Calculated properties

r2SCAN+rVV10 run on Hg3OI (C2/m) finished: net moment = 0.00 μB/formula unit
r2SCAN+rVV10 run on AuSn3Se2 (I4/mmm) finished: net magnetic moment = 0.00 μB per formula unit
DFT-r2SCAN run on Ni7Pt2Cu (P-1) finished: total spin moment = 5.83 μB/formula unit
DFT-r2SCAN run on Co2MnSn (Fm-3m) finished: magnetic moment = 5.2 μB/formula unit